Simulation summary

At the r2SCAN meta-GGA level, SnAgF₆ (P1̄) shows a r2SCAN BTE mean free path Λ50 at 50% thermal conductivity accumulation at 300 K of 9.7 nm and a 4-phonon to total scattering rate ratio for heat-carrying modes (phonon BTE, r2SCAN, 300 K) of 23.0 %.
According to r²SCAN + SOC, AlGaAg₂O₄ (I4̄) (remark: The undoped crystal's own electrons and holes change the coefficient by 10 μV/K or more up to 10¹⁸ per cm³ at 600 K and up to 10¹⁹ at 900 K, and the second set's often at heavier doping and lower temperature too. Those values, of which some even have their sign reversed, hang on the gap, and on giving electrons and holes the same relaxation time. r2SCAN usually makes a gap too narrow. HSE06 gives these bands a gap of 1.95 eV) has an intrinsic electrical conductivity in the a direction divided by the relaxation time at 600 K of 0.0073 ×10¹⁸ per Ω m s, an intrinsic electrical conductivity in the a direction divided by the relaxation time at 900 K of 0.17 ×10¹⁸ per Ω m s, a relaxation-time-normalized electrical conductivity of the undoped crystal parallel to the c axis at 600 K of 0.0065 ×10¹⁸ per Ω m s and a relaxation-time-normalized electrical conductivity of the undoped crystal parallel to the c axis at 900 K of 0.15 ×10¹⁸ per Ω m s.